First-principles data

* Mn5Si3-type Zr5Si3: DFT (r2SCAN) resistivity at 300 K of a square wire 8 nm wide in r2SCAN, with any correction for spin-orbit coupling 34.0 μΩ cm, Drude lifetime of the electrons at 300 K in r2SCAN, with any correction for spin-orbit coupling 16.2 fs, phonon-limited resistivity at 77 K by Ziman's formula in r2SCAN, with any correction for spin-orbit coupling 5.12 μΩ cm, plasma energy in r2SCAN, with any correction for spin-orbit coupling 2.80 eV, rise of the phonon-limited resistivity with temperature at 300 K in r2SCAN, with any correction for spin-orbit coupling 0.374 % per K, ratio of the highest to the lowest resistivity by direction in r2SCAN, with any correction for spin-orbit coupling 2.03